Calculated properties

At the vdW-DF3-opt1 level, P8SeS3 (space group P1) (remark: doubtful: it includes the strain energy of another functional's geometry) shows a mixing energy relative to P2Se and P2S in the C2/m structure of 0.410 meV per atom.